DFT results

crystal  symmetry  functional  remark  result
tetragonal potassium azide  I4/mcm  GGA-PBE  -  unit-cell volume (Z = 4) 279.5 Å³
NiPt2Co  Pmmm  GGA-PBEsol  -  unit-cell volume 51.49 Å³; number of atoms in the cell 4
zinc-blende gallium(III) antimonide  -  HSE06 hybrid DFT  -  unit-cell volume 231.1 Å³; number of atoms in the cell 8
Tc2RuSr2KO9  I4/mmm  HSE06 hybrid DFT  -  unit-cell volume (Z = 4) 723.6 Å³
Cu7La8O19  C2/c  r2SCAN+U  -  unit-cell volume (136 atoms) 1778 Å³
Zn2SSe  P3m1  PBE+U  -  unit-cell volume 85.82 Å³; number of atoms in the cell 4
GaAlP2  R3m  GGA-PBE  -  unit-cell volume (hexagonal axes) 250.4 Å³; number of formula units Z 3
dibismuth tritelluride  R-3m  PBE+D3  -  unit-cell volume (hexagonal axes) 515.1 Å³; number of formula units Z 3; volume per atom 34.34 Å³
NiPdPt2Si4  Pm  GGA-PBEsol  -  unit-cell volume (8 atoms) 112.5 Å³; volume per atom 14.07 Å³
PdMoNbTa  F-43m  r2SCAN meta-GGA  -  unit-cell volume (16 atoms) 266.0 Å³
lead metagermanate  Pm-3m  DFT-LDA  -  unit-cell volume (5 atoms) 54.95 Å³
Al3Pt4W  P4/mmm  r2SCAN-L  -  unit-cell volume 118.0 Å³; number of formula units Z 1; volume per atom 14.76 Å³
WAg2Ni  P4/mmm  GGA-PBEsol  -  unit-cell volume 59.83 Å³; number of atoms in the cell 4; volume per atom 14.96 Å³
InGa4P4Sb  R3m  MACE-MPA-0 (machine-learned potential)  -  unit-cell volume (hexagonal axes, 30 atoms) 711.3 Å³
IrTi7  Pm-3  OFR2  -  unit-cell volume 128.5 Å³; number of formula units Z 1; volume per atom 16.06 Å³
B2 strontium monotelluride  -  MS2  -  unit-cell volume 67.27 Å³; number of atoms in the cell 2; volume per atom 33.63 Å³
Rb2CrCl4  I4/mmm  MACE-MPA-0 (machine-learned potential)  -  unit-cell volume (Z = 2) 415.5 Å³
L10 titanium monoaluminide  -  GGA-PBEsol  -  unit-cell volume (2 atoms) 31.83 Å³
K2NiF4-type dipotassium manganese tetrafluoride  -  MACE-MPA-0 (machine-learned potential)  -  unit-cell volume 245.4 Å³; number of formula units Z 2
Sr2PtO4  Pbam  r2SCAN meta-GGA  -  unit-cell volume (Z = 2) 199.8 Å³
Sn2CdSrO6  R3  r2SCAN meta-GGA  -  unit-cell volume (hexagonal axes) 385.8 Å³; number of atoms in the cell 30
SnBaGeAs2  P42mc  HSE06 hybrid DFT  -  unit-cell volume 585.6 Å³; number of atoms in the cell 20; volume per atom 29.28 Å³
Ga4NP2Sb  P3m1  GGA-PBEsol  -  unit-cell volume (8 atoms) 157.4 Å³
Hf4N2AsSb  P-6m2  SevenNet-l3i5 (machine-learned potential)  doubtful: it relaxed to a cell whose proportions differ from the given one's by over 8%  unit-cell volume 128.4 Å³; number of formula units Z 1
NiAs-type rhodium monotelluride  -  r2SCAN+D4  -  unit-cell volume 79.00 Å³; number of atoms in the cell 4
Pt2Pd3K4Cs6C10  P1  r2SCAN meta-GGA  -  unit-cell volume 685.5 Å³; number of atoms in the cell 25
CuPd2MgH  P4/mmm  r2SCAN meta-GGA  -  unit-cell volume (5 atoms) 59.60 Å³; volume per atom 11.92 Å³
Ga6NSb5  Cm  PET-OMAD-S (machine-learned potential)  -  unit-cell volume 601.5 Å³; number of atoms in the cell 24
AuSc  Pm-3m  SCAN  -  unit-cell volume (Z = 1) 37.74 Å³
Cd3ZnS4  P3m1  GGA-PBEsol  -  unit-cell volume 185.8 Å³; number of formula units Z 1; volume per atom 23.23 Å³
Zr8ON10  R-3m  r2SCAN meta-GGA  -  unit-cell volume (hexagonal axes, Z = 3) 700.0 Å³
Ti2SiGeO8  Imm2  GGA-PBEsol  -  unit-cell volume 227.0 Å³; number of formula units Z 2; volume per atom 9.460 Å³